{"compound": "AgVF6", "space_group": "R-3", "method": "r²SCAN+rVV10", "magnetic moment [μB/formula unit]": 0.00}
{"compound": "KNa3InGa3BiSb15", "space_group": "Pm, No. 6", "method": "r²SCAN+rVV10", "magnetic moment [μB/formula unit]": 0.00}